Simulation summary

Q: What does EAM (force field) give for CsCl-type TiAu?
A: The unit cell volume (Z = 1) is 36.14 Å³ and the volume per atom is 18.07 Å³.

Task: estimate the r2SCAN result for TlHfF₇ (space group No. 102).
Answer: unit cell volume 271.3 Å³ and number of formula units Z 2

Q: What does r2SCAN give for K₃MoH₈ (space group No. 121)?
A: The unit cell volume (24 atoms) is 327.8 Å³.

Task: estimate the SCAN result for Ca₂Zr₃O₈ (space group No. 12).
Answer: unit cell volume (26 atoms) 370.2 Å³